Crystal	Symmetry	Functional	Remark	Net magnetic moment [μB/formula unit]
tetragonal NiPd2Tl	No. 123	SOGGA	another spin order may be lower	0.55
CsHgBr3	Pm-3m	r2SCAN+rVV10	-	0.00
Na4ScPa3Se8	R-3m	r2SCAN+rVV10	-	0.00
monoclinic YSc15Ge32	No. 8	DFT (r2SCAN)	-	0.00
tetragonal CeMg8C	No. 129	DFT (r2SCAN)	-	0.00
cubic Mg3In	No. 225	DFT (r2SCAN)	-	0.00
Bi2Te3-type In2Te3	No. 166	rev-vdW-DF2	-	0.00
tetragonal Y2MgSi2	No. 127	DFT-PBE	-	0.00
MgFeGeO4	Pnma	DFT (r2SCAN)	-	0.00
orthorhombic YCrFe11	No. 44	DFT (r2SCAN)	-	24.50
CaZn7Sn8As16	I-4	HSEsol	-	0.00
tetragonal Ca2MnVO6	No. 123	DFT-PBEsol	another spin order may be lower	2.83
tetragonal PaNSe	No. 129	DFT (r2SCAN)	-	0.00
tetragonal GdSn3	No. 123	hybrid DFT (HSE06)	-	0.00
hexagonal Rb3TcF8	No. 186	DFT (r2SCAN)	-	0.00
orthorhombic Li5Au6Ge	No. 71	DFT (r2SCAN)	-	0.00
Hg2Cd	I4/mmm	DFT (r2SCAN)	-	0.00
tetragonal Ta5Re2Pd	No. 123	DFT (r2SCAN)	-	0.00
monoclinic Pt2MoO7	No. 14	DFT-PBEsol	-	0.00
trigonal Cr4Si2N7	No. 164	DFT (r2SCAN)	-	0.00
orthorhombic VFeCo2N	No. 47	DFT-PBEsol	another spin order may be lower	3.15
hexagonal ScAgIn	No. 189	DFT (r2SCAN)	-	0.00
4H-SrMnO3	-	hybrid DFT (HSE06)	-	0.00
hexagonal MgTi5Ga3	No. 193	DFT (r2SCAN)	-	0.00